ramsdellite TiO2, Y_{Ti} defect, 1/8 substitution by r²SCAN => total spin moment per cell 1 Bohr magnetons, maximum atom-resolved spin moment 0.732 Bohr magnetons